- Cd4SeS3 (space group Pmn21): r2SCAN+rVV10 total magnetic moment per formula unit 0.00 μB
- FrRuF6 (space group R-3m): MS0 (remark: other calculations of this phase find no net moment) total magnetic moment per formula unit 3.00 μB
- Mg2TiAu3 (space group P4/mmm, no. 123): r2SCAN meta-GGA (remark: other calculations of this phase find no net moment) total magnetic moment per formula unit 1.16 μB
- Li2YVN3 (space group C2/m, no. 12): r2SCAN+rVV10 total magnetic moment per formula unit 0.00 μB